Simulation summary

crystal	space group	theory	result
Sr2ZrIrO6	No. 12	PBEsol	cell volume V 257.1 Å³; number of atoms in the cell 20; volume per atom 12.85 Å³
TiGeO4	No. 63	r²SCAN	cell volume V 278.4 Å³; number of atoms in the cell 24; volume per atom 11.60 Å³
TaMo2N3	No. 162	PET-MAD-S 1.6 (machine-learned potential)	cell volume V 123.4 Å³; number of atoms in the cell 12; volume per atom 10.29 Å³
ordered Cd0.5Zn2.5Ga2	No. 166	PBEsol	cell volume V (hexagonal axes) 488.3 Å³; number of atoms in the cell 30
Rb2CsKAg4S4	No. 12	PBEsol	cell volume V (24 atoms) 631.4 Å³
SnCd3S4	No. 121	PET-OMAD-S (machine-learned potential)	cell volume V (16 atoms) 426.7 Å³
BaMn2As2	I4/mmm	r²SCAN	cell volume V 234.0 Å³; number of atoms in the cell 10
SnHgZn2Te2Se2	P1	HSE06	cell volume V (Z = 1) 236.9 Å³; volume per atom 29.61 Å³